r2SCAN predicts that Mg3Ag12Al (P4/mmm) has a wavelength (dip in reflectance) of 470 nm and a reflectance (dip in reflectance) of 52 %.

r²SCAN+rVV10 predicts that Y2Ag3ScTe6 (C2/m) has a nearest neighbours (Ag–Te) of 2.86 Å, a nearest neighbours (Sc–Te) of 2.94 Å and a nearest neighbours (Y–Te) of 3.07 Å.

r²SCAN+rVV10 predicts that ordered Ga0.5Al0.5Cl2 (Pnna) has a shear modulus of 7.1 GPa, a Young's modulus of 18.6 GPa, a Poisson ratio of 0.31, a density of 2.52 g/cm³, a hydrostatic bulk modulus of 15.8 GPa and a universal anisotropy index of 0.95.

r2SCAN predicts that Mn2RhPt (P4/mmm) has an electrons per atom (filled shells, Mn 3d) of 5.5, a band centre from the Fermi level (filled shells, Mn 3d) of -3.04 eV, an electrons per atom (filled shells, Rh 4d) of 8.5, a band centre from the Fermi level (filled shells, Rh 4d) of -2.35 eV, an electrons per atom (filled shells, Pt 5d) of 9.1 and a band centre from the Fermi level (filled shells, Pt 5d) of -3.55 eV.

r2SCAN predicts that LaCoRh2B (P4/mmm) has a colour CIELAB (L*) of 79, a colour CIELAB (a*) of -2, a colour CIELAB (b*) of 6 and a colour CIELAB (C*) of 6.

HSE06 gives K2MnI6 (Fm-3m) (remark: doubtful: it includes the strain energy of another functional's geometry) a formation energy of -0.99 eV/atom.

r2SCAN gives Ba2Cu2TeSF2 (P4mm) a r2SCAN gap without the coupling of 1.55 eV.

r²SCAN+U predicts that BaNiNpO6 (C2) has a Curie Weiss temperature of -2.9 K.

r2SCAN gives NdIr3B2 (P6/mmm) a mean Bader charge (Nd) of 1.64 e, a mean Bader charge (Ir) of -0.56 e and a mean Bader charge (B) of 0.02 e.

r2SCAN gives La3ScMg (C2/m) an elastic constant (C11) of 33.0 GPa, an elastic constant (C12) of 16.2 GPa, an elastic constant (C13) of 23.9 GPa, an elastic constant (C22) of 42.9 GPa, an elastic constant (C23) of 7.1 GPa and an elastic constant (C33) of 58.7 GPa.

r2SCAN predicts that ZnGa3 (Pm-3m) has a states at the Fermi level per eV per atom of its element (Zn 3d) of 0.010, a states at the Fermi level per eV per atom of its element (Ga 4s) of 0.10 and a states at the Fermi level per eV per atom of its element (Ga 4p) of 0.22.

PBEsol+DMFT gives V4CN3 (Cmm2) (at the lattice parameters of Ta4CN3) a largest lasting moment of a d shell in the paramagnet of 0.279 μB, a largest instantaneous moment of a d shell of 1.764 μB and a mass enhancement of the quasiparticles of 1.387.

HSE06 + SOC predicts that CaCdGe (P-62m) has a undoped conductivity over relaxation time (300 K) of 13 ×10¹⁸ per Ω m s, a undoped conductivity over relaxation time (600 K) of 15 ×10¹⁸ per Ω m s and a undoped conductivity over relaxation time (900 K) of 20 ×10¹⁸ per Ω m s.

r²SCAN+rVV10 predicts that Cs2Ag2SrBr6 (C2/m) has a field gradient Vzz (Cs) of -1.14 ×10²¹ V/m², a field gradient's asymmetry (Cs) of 0.07, a quadrupole coupling size (Cs) of 0.095 MHz, a highest NQR line (Cs) of 0.020 MHz, a field gradient Vzz (Ag) of 12.5 ×10²¹ V/m² and a field gradient's asymmetry (Ag) of 0.48.

PBE0 predicts that a pair made of a substitutional Al impurity at the Si site and an O-on-N antisite defect in sinoite (Si2N2O) has a binding energy (positive if they attract) (Al_Si(0) + O_N(+1) → Al_Si–O_N(+1)) of 0.82 eV and a binding energy (positive if they attract) (Al_Si(-1) + O_N(+1) → Al_Si–O_N(0)) of 1.55 eV.

PBEsol predicts that TaRh (Pmma) has a lowest optical phonon at the zone centre (negative if imaginary) of 25.94 cm⁻¹.

r2SCAN predicts that Ag5ZnAl (Cmcm) has a nearest neighbours (Ag–Zn) of 2.52 Å and a nearest neighbours (Ag–Al) of 2.66 Å.

r²SCAN+rVV10 predicts that PdSb2(100) on a monoclinic ZrO2(11-1) substrate (remark: this method failed a lab check: work of separation) has a work of separation of 0.52 J/m².

r2SCAN gives V4NbGa3 (I4/mmm) a density of 7.353 g/cm³, a mean distance to the nearest neighbour of 2.594 Å, a lattice constant a of 4.353 Å, a lattice constant c of 12.06 Å and a mean distance from the V site to its 14 nearest neighbours of 2.824 Å.

r2SCAN predicts that GaSi3N5 (Cm) has a formation energy of -1.01 eV/atom.

perturbation theory (r²SCAN) predicts that HfSnSe3 (Pnma) (temperature: 600, bands: hse06, carriers: electrons, doping: 19) has an electronic permittivity, as AMSET was given it of 9.0.

HSE06 gives cubic Cs2AgInCl6 a calculated band gap of 2.44 eV.

r2SCAN gives Cs2TiGe3O9 (P63/m) an electron effective mass of 1.90 m_e.

r2SCAN gives Ni3Pt (Imm2) a unscreened plasma energy of free electrons of 5.50 eV, a least unscreened plasma energy over polarisations of 4.94 eV, a lowest plasmon of 23.12 eV, a plasmonic quality −ε1/ε2 at 633 nm of 0.61, a sunlight absorbed by an opaque piece of 29 % and a daylight through a 10 nm film of 19 %.

r2SCAN predicts that Nb4Rh5As5 (I-4) has an elastic constant (C11) of 221 GPa, an elastic constant (C12) of 125 GPa, an elastic constant (C13) of 137 GPa, an elastic constant (C33) of 216 GPa, an elastic constant (C44) of 70.4 GPa and an elastic constant (C66) of 55.7 GPa.

SevenNet-l3i5 (machine-learned potential) predicts that Na2CuAs (Cmcm) (+2% [001] uniaxial strain, lateral dimensions fixed) has a lowest optical phonon at the zone centre (negative if imaginary) of 84.28 cm⁻¹.

r²SCAN+rVV10 gives FeTi4Te8 (C2/m) a log moment slope with log volume of 1.96 and a hydrostatic bulk modulus of 45.8 GPa.

G0W0 with spin-orbit coupling gives SrO3 (Aea2) a calculated band gap of 5.84 eV.

LDA predicts that Ir2CuAl (Fm-3m) has a density of states within about 0.2 eV of the Fermi level of 0.941 states/eV per atom and a mean Fermi velocity of 3.830 10⁵ m/s.

r²SCAN+rVV10 predicts that C10H8Cl2N2O2 (Cc) has an electron mass (at 16° from [10−1]) of 1.8 m_e, an electron mass (along b) of 4.5 m_e and an electron mass (at 16° from [101]) of 5.2 m_e.

r²SCAN+rVV10 predicts that Fr2KTaTe4 (I-42m) has an electron effective mass of 0.88 m_e.

SOGGA predicts that TiZr2 (P6/mmm) has a lowest optical phonon at the zone centre (negative if imaginary) of 83.14 cm⁻¹.